DFT results

potassium barium orthophosphate [Pnma, No. 62], temperature: 300 K | DFT-r2SCAN | phonon thermal conductivity for a grain size of 100 nm 1.0 W m-1 K-1 | lattice thermal diffusivity 0.58 mm²/s | C$_V$ 1.96 MJ/(m³ K)